Simulation summary

When AsCdPSi (space group I2_12_12_1) is calculated with r²SCAN, the volume of the unit cell is 360.7 Å³ and the number of atoms in the cell is 16.

When RbS4Sc2Tl (space group P-6m2) is calculated with r²SCAN, the unit cell volume is 190.5 Å³ and the number of atoms in the cell is 8.

When Pb3SnSe4 (space group P4/mmm) is calculated with GFN1-xTB (tight binding), the volume of the unit cell (Z = 1) is 199.9 Å³ and the volume per atom is 24.99 Å³.

When MoSSe (space group P-6m2) is calculated with PBE+D3(BJ), the cell volume V is 110.6 Å³ and the number of formula units Z is 2.

We ran MACE-MPA-0 (machine-learned potential) on Ba3Lu2O6 (space group I4/mmm) and found that its cell volume is 405.5 Å³ and its number of atoms in the cell is 22.

When Bi2ReZr6 (space group P-62m) is calculated with r²SCAN, the conventional cell volume is 205.3 Å³ and the number of formula units Z is 1.

We ran SevenNet-l3i5 (machine-learned potential) on AgS4Sr2Y (space group P2/m) and found that its cell volume is 196.4 Å³ and its number of atoms in the cell is 8.

When C14H9IN4O2 (space group P-1) is calculated with r²SCAN+rVV10, the volume of the conventional unit cell (Z = 2) is 636.6 Å³.

We ran r²SCAN on AsInSe (space group Pnma) and found that its unit cell volume is 339.4 Å³ and its number of atoms in the cell is 12.

We ran DFT-LDA on CdHgSe2 (space group P3m1) and found that its volume of the unit cell is 111.4 Å³ and its number of formula units Z is 1.

When Au2Mg3Sc (space group Pmc2_1) is calculated with r²SCAN, the unit cell volume (12 atoms) is 237.4 Å³.

We ran r²SCAN on Mg17MnAl11 (space group Cm) and found that its unit cell volume is 1137 Å³ and its number of atoms in the cell is 58.

We ran PET-OMat-S (machine-learned potential) on O4SiSn (space group C222_1) and found that its unit cell volume (24 atoms) is 416.5 Å³.

We ran r²SCAN+rVV10 on Cs2SiTe4 (space group C2/m) and found that its unit cell volume is 1204 Å³ and its number of atoms in the cell is 28.

When BiBrH2Na6 (space group P4/mmm) is calculated with r²SCAN+rVV10, the unit-cell volume is 220.4 Å³ and the number of formula units Z is 1.

We ran r²SCAN+D4+SOC on GaIn3P4 (space group P3m1) and found that its volume of the unit cell (8 atoms) is 192.9 Å³.